Computed values

crystal & space group & functional & mean atomic volume [Å³ per atom] \\
\hline
Hf$_3$Ga intermetallic & Pm$\bar{3}$n & PET-OMAD-S (machine-learned potential) & 20 \\
MnNiIr2 & I4/mmm & r2SCAN meta-GGA & 13 \\